| Crystal | Symmetry | Functional | Remark | Result |
|---|---|---|---|---|
| AuGe4 | Ccce | PBEsol | - | cell volume (20 atoms) 373.3 Å³; volume per atom 18.67 Å³ |
| MoSSe3W | P3m1 | GFN1-xTB (tight binding) | doubtful: it relaxed to a cell whose proportions differ from the given one's by over 8% | unit cell volume 112.5 Å³; number of formula units Z 1 |